1. wurtzite-stannite Cu₂HgSiSe₄: r2SCAN meta-GGA volume 22.5 Å³ per atom